First-principles data

Formula & Method & Result \\
\hline
Fm-3m Cu(100) on F-43m GaAs(100) & r²SCAN+rVV10 & d$_{min}$ (film–substrate) 2.38 Å; interface dipole -1.11 eV \\
P4$_2$/mnm RuO$_2$(110)/Fm$\bar{3}$m SnF$_3$(100) junction & r²SCAN+rVV10 & d$_{min}$ (film–substrate) 2.06 Å; interface dipole -1.03 eV \\
Fm$\bar{3}$m MnSe(100)/Fd$\bar{3}$m Ge(100) junction & r²SCAN+rVV10 & d$_{min}$ (film–substrate) 2.63 Å; interface dipole -0.68 eV \\
P$\bar{3}$m1 Sm$_2$O$_2$Se(01$\bar{1}$1)/P$\bar{4}$3m Cu$_3$VSe$_4$(100) junction & r²SCAN+rVV10 & d$_{min}$ (film–substrate) 2.43 Å \\